DFT results

r2SCAN+rVV10 run on U3AgRb2Se8 [Cm, monoclinic] finished: states at the Fermi level = 0.14 per eV per atom